crystal; symmetry; theory; ΔE_hull [meV/atom]; cohesive energy per atom [eV/atom]; total DOS at the Fermi energy [per eV per atom]; band value of the electronic specific heat coefficient [mJ/(mol K²)]; density [g/cc]
GdNiGe2; Cmcm; r2SCAN; 0.0; 4.85; 0.40; 3.76; 8.41